Calculated properties

DFT-r2SCAN gives Cs3PmNb2O8 (space group P-3m1, No. 164) a me* in the ab plane of 0.75 m_0 and a conduction-band effective mass along c of 2.1 m_0.
DFT-r2SCAN gives SrHf4(AsO4)6 (space group R-3, No. 148) a me* in the ab plane of 0.57 m_0 and a conduction-band effective mass along c of 0.68 m_0.
r2SCAN+rVV10 gives Ba3AsOCl (space group P21/m) a me*[010] of 0.41 m_0, an effective mass mn* for electrons 3° away from the a axis of 0.59 m_0 and a conduction-band effective mass at 3° from the normal to the (001) plane of 6.0 m_0.
r2SCAN+rVV10 gives C8H6O5Zn (space group Pca2_1, No. 29) a conduction-band effective mass along c of 3.0 m_0, a me*[010] of 5.0 m_0 and an effective electron mass in the a direction of 6.4 m_0.
r2SCAN+rVV10 gives PmTeCl (space group P4/nmm, No. 129) a me* in the ab plane of 0.30 m_0 and a conduction-band effective mass along c of 0.81 m_0.
DFT-r2SCAN predicts that Cu4CoGe2S7 (space group C2, No. 5) has a me*[010] of 1.5 m_0, an effective mass mn* for electrons 9° away from [101] of 2.0 m_0 and an effective mass mn* for electrons 10° away from [10−1] of 4.0 m_0.
DFT-r2SCAN predicts that CsAu(SeO4)2 (space group C2/m, No. 12) has a me*[010] of 0.69 m_0 and a me* at 5° from c of 32 m_0.
DFT-r2SCAN predicts that Cs2LiCu3F12 (space group R-3m, No. 166) has a me* in the ab plane of 11 m_0.
DFT-r2SCAN predicts that SnNbF6 (space group C2/m, No. 12) has a me*[010] of 3.2 m_0, a conduction-band effective mass along c of 5.1 m_0 and an electron effective mass m* parallel to the reciprocal axis a* of 7.1 m_0.
r2SCAN+rVV10 gives TiP2Se6 (space group R3, No. 146) a me* in the ab plane of 2.6 m_0 and a conduction-band effective mass along c of 3.8 m_0.
r2SCAN+rVV10 gives NpSn2F8 (space group C2/m, No. 12) a me*[010] of 12 m_0.
r2SCAN+U predicts that NiV2O6 (space group P-31m, No. 162) has a me* in the ab plane of 3.6 m_0 and a conduction-band effective mass along c of 8.6 m_0.
r2SCAN+U+rVV10 predicts that Rb2WCl6 (space group C2/m, No. 12) has a me*[010] of 3.1 m_0, a me* at 2° from c of 4.7 m_0 and an electron effective mass m* along a direction tilted 2° from the reciprocal axis a* of 49 m_0.
DFT-r2SCAN predicts that TmAc2ScS6 (space group P21/c) has an out-of-plane (⊥ ab) electron effective mass m* of 0.94 m_0, a me*[010] of 0.98 m_0 and an effective electron mass in the a direction of 1.7 m_0.
r2SCAN+U gives CoInF5 (space group C2/c, No. 15) a me* at 4° from c of 0.51 m_0, an electron effective mass m* along a direction tilted 4° from the reciprocal axis a* of 0.52 m_0 and a me*[010] of 0.55 m_0.
DFT-r2SCAN gives Zr3Ni4Bi4 (space group I-42m, No. 121) a me* in the ab plane of 0.89 m_0 and a conduction-band effective mass along c of 0.58 m_0.
r2SCAN+U gives MnTiO4 (space group Cccm, No. 66) a conduction-band effective mass along c of 1.7 m_0, an effective electron mass in the a direction of 2.6 m_0 and a me*[010] of 11 m_0.
r2SCAN+rVV10 gives Hg2C2S3I4 (space group P21/c) an electron effective mass m* along a direction tilted 20° from the reciprocal axis a* of 1.2 m_0, a me*[010] of 2.7 m_0 and a me* at 20° from c of 6.2 m_0.
r2SCAN+rVV10 predicts that C9H11NOS (space group P-1, No. 2) has an effective mass of electrons (18° from the normal to the a–c plane) of 3.9 m_0, an effective mass mn* for electrons 11° away from [1−11] of 7.9 m_0 and an effective mass mn* for electrons 21° away from the a axis of 16 m_0.
r2SCAN+rVV10 predicts that CdCl2 (space group P-3m1, No. 164) has a me* in the ab plane of 0.36 m_0 and a conduction-band effective mass along c of 0.44 m_0.
r2SCAN+U predicts that SrLaTi2O6 (space group Pc) has a me*[010] of 0.78 m_0, an effective mass mn* for electrons 10° away from the a axis of 0.92 m_0 and a conduction-band effective mass at 10° from the normal to the (001) plane of 2.2 m_0.
DFT-r2SCAN gives Mg30CdZnO32 (space group P4/mmm) a me* in the ab plane of 0.40 m_0 and a conduction-band effective mass along c of 0.38 m_0.
r2SCAN+rVV10 gives C6H12O2 (space group P-1, No. 2) an effective mass mn* for electrons 10° away from [110] of 3.1 m_0 and an effective mass mn* for electrons 16° away from [1−10] of 9.3 m_0.
DFT-r2SCAN gives Ba2LaCu2NbO8 (space group I4/mcm, No. 140) a me* in the ab plane of 0.67 m_0 and a conduction-band effective mass along c of 12 m_0.
DFT-r2SCAN gives K2Li2HfS4 (space group C2/m) a me*[010] of 0.26 m_0 and a conduction-band effective mass along c of 0.80 m_0.
r2SCAN+rVV10 gives Cs3ErY2Te6 (space group C2/m, No. 12) a me*[010] of 0.41 m_0, an effective electron mass in the a direction of 0.42 m_0 and an out-of-plane (⊥ ab) electron effective mass m* of 0.60 m_0.
r2SCAN+rVV10 gives SrAg2ZrCl8 (space group P-1, No. 2) a me* at 10° from c of 1.5 m_0, an effective electron mass along a direction 11° from [010] of 2.7 m_0 and an electron effective mass m* along a direction tilted 2° from the reciprocal axis a* of 14 m_0.
r2SCAN+rVV10 predicts that C6H12BO4N2Br (space group P1, No. 1) has a conduction-band effective mass at 4° from the normal to the (001) plane of 3.0 m_0, an effective mass of electrons (17° from the normal to the a–c plane) of 4.2 m_0 and an effective mass mn* for electrons 4° away from the a axis of 11 m_0.
r2SCAN+rVV10 gives C10H5Cl4NS2 (space group P2_1, No. 4) a me*[010] of 2.2 m_0, a me* at 14° from c of 18 m_0 and an electron effective mass m* along a direction tilted 14° from the reciprocal axis a* of 36 m_0.
r2SCAN+rVV10 gives C16H18N2 (space group P-1) an effective mass mn* for electrons 10° away from [11−1] of 1.3 m_0, an effective mass mn* for electrons 4° away from [1−11] of 7.7 m_0 and an effective mass mn* for electrons 17° away from [1−1−1] of 35 m_0.
DFT-r2SCAN predicts that Mg3WO6 (space group P2_1/c, No. 14) has an effective mass mn* for electrons 11° away from the a axis of 1.4 m_0, a conduction-band effective mass at 11° from the normal to the (001) plane of 1.6 m_0 and a me*[010] of 2.5 m_0.
r2SCAN+rVV10 gives C14H19N (space group P-1) an effective electron mass in the a direction of 2.0 m_0, an effective mass of electrons (17° from the normal to the a–c plane) of 22 m_0 and a me* at 19° from c of 34 m_0.